formula; symmetry; theory; strongest Raman line [cm-1]; strongest Raman line percent of area; strongest Raman line efficiency [×10⁻⁹ per cm per sr]; total Raman efficiency [×10⁻⁹ per cm per sr]; mean electronic permittivity
Na₃LiP₂O₇; C222₁; r2SCAN; 1013; 40; 38; 93; 2.32